DFT results

r2SCAN predicts that LaCo9Si4 in #140 has a cell volume V of 693.3 Å³ and a number of atoms in the cell of 56.

r2SCAN+rVV10 gives Ga4O2(C3N6)(CN2) in Cc a cell volume V (Z = 4) of 812.9 Å³.

r2SCAN gives calcite-type BaCO3 a cell volume V (hexagonal axes, 30 atoms) of 511.5 Å³ and a volume per atom of 17.05 Å³.

HSE06 gives FeScF6 in #225 a cell volume V (32 atoms) of 491.2 Å³.

HISS predicts that SrYAuSe3 in #63 has a cell volume V (24 atoms) of 609.6 Å³.

HSE06 gives BaAu2Bi2 in #11 a cell volume V (10 atoms) of 288.2 Å³.

PBEsol predicts that Ca2Mn2Rh2AsP3 in C2 (remark: doubtful: it relaxed to a cell whose proportions differ from the given one's by over 8%) has a cell volume V of 309.3 Å³, a number of atoms in the cell of 20 and a volume per atom of 15.47 Å³.

r2SCAN gives ScAl3 in #194 a cell volume V (8 atoms) of 137.6 Å³.

SCAN predicts that thenardite-type Cd2SiO4 has a cell volume V (56 atoms) of 696.1 Å³.

r2SCAN gives MgNiPt2 in #123 a cell volume V (4 atoms) of 56.52 Å³.

PBE gives GeSi2O6 in C2 a cell volume V of 245.9 Å³, a number of atoms in the cell of 18 and a volume per atom of 13.66 Å³.

PET-OMat-S (machine-learned potential) predicts that Nb2Cu5Al in Pmmm has a cell volume V (8 atoms) of 113.6 Å³.

SevenNet-0 (machine-learned potential) gives HfZr2Ti3N6 in #12 a cell volume V of 261.3 Å³, a number of atoms in the cell of 24 and a volume per atom of 10.89 Å³.

CHGNet 0.3.0 (machine-learned potential) gives GaAl3N4 in Cm a cell volume V (16 atoms) of 174.1 Å³ and a volume per atom of 10.88 Å³.

r2SCAN predicts that Ag2NbAsO6 in #2 has a cell volume V (20 atoms) of 288.3 Å³.

r2SCAN predicts that YInSSe in #160 has a cell volume V (hexagonal axes, 12 atoms) of 333.6 Å³.

MEAM (force field) predicts that Pt2Al3 in #164 has a cell volume V of 81.16 Å³ and a number of atoms in the cell of 5.

r2SCAN predicts that FeMoO4Cl in #129 has a cell volume V of 236.6 Å³ and a number of formula units Z of 2.

rev-vdW-DF2 gives Hf2NbTe6 in #12 a cell volume V of 531.1 Å³ and a number of atoms in the cell of 18.

PET-MAD-S 1.6 (machine-learned potential) gives Ba2CaSnSeS3 in Pm a cell volume V (8 atoms) of 232.8 Å³.

PET-MAD-S 1.6 (machine-learned potential) gives cubic Hf3N4 a cell volume V of 302.7 Å³, a number of formula units Z of 4 and a volume per atom of 10.81 Å³.

vdW-DF3-opt1 predicts that ordered Ba0.5Ca0.5ZnSn in #12 has a cell volume V of 315.3 Å³ and a number of atoms in the cell of 12.

PET-OMat-S (machine-learned potential) gives ilmenite MgTiO3 a cell volume V (hexagonal axes, 30 atoms) of 316.5 Å³.

PBEsol gives Cd4Cu4S7Se in P3m1 a cell volume V of 330.9 Å³ and a number of atoms in the cell of 16.